Calculated properties

1. monoclinic barium tetrachloroaluminate (BaAl₂Cl₈) (space group P2/c): r2SCAN+rVV10 and r2SCAN wavenumber of the most intense infrared band 495 cm⁻¹, intensity of the strongest IR band 663 km/mol, total IR intensity 2071 km/mol, highest polar LO phonon frequency 537 cm⁻¹
2. RbErZnTe3 (space group Cmcm): r2SCAN+rVV10 and r2SCAN wavenumber of the most intense infrared band 106 cm⁻¹, intensity of the strongest IR band 233 km/mol, total IR intensity 776 km/mol, highest polar LO phonon frequency 198 cm⁻¹